Simulation summary

| formula | symmetry | method | result |
|---|---|---|---|
| CGe4Si | P3m1 | MS2 | unit cell volume 113.1 Å³; number of atoms in the cell 6; volume per atom 18.86 Å³ |
| Na3TcO5 | P3121 | DFT (r2SCAN) | unit cell volume 351.0 Å³; number of atoms in the cell 27 |
| Li4SrSb2 | R-3m | SCAN+rVV10 | unit cell volume (hexagonal axes, 21 atoms) 482.2 Å³ |
| PtSnTe | P2_13 | DFT (r2SCAN) | unit cell volume (Z = 4) 280.3 Å³ |
| U2IrC2 | I4/mmm | DFT (LDA) | unit cell volume 142.8 Å³; number of formula units Z 2; volume per atom 14.28 Å³ |
| Mg9Ni6Ga4O21 | Cm | hybrid DFT (HSE06) | unit cell volume 767.2 Å³; number of formula units Z 2 |
| SiGe5C6 | P31m | DFT-PBEsol | unit cell volume 144.8 Å³; number of atoms in the cell 12 |
| RaRh2 | Fd-3m | DFT (r2SCAN) | unit cell volume 513.4 Å³; number of formula units Z 8 |
| CoIr3 | Pm-3m | vdW-DF-C09 | unit cell volume (Z = 1) 52.92 Å³; volume per atom 13.23 Å³ |
| TaNb2MoCo8 | P3m1 | SevenNet-0 (machine-learned potential) | unit cell volume 151.2 Å³; number of atoms in the cell 12; volume per atom 12.60 Å³ |
| C7H5CuN5O3 | P-1 | r²SCAN+rVV10 | unit cell volume (Z = 2) 433.9 Å³ |
| CsIn4I5 | I4/m | DFT (r2SCAN) | unit cell volume (Z = 2) 919.1 Å³ |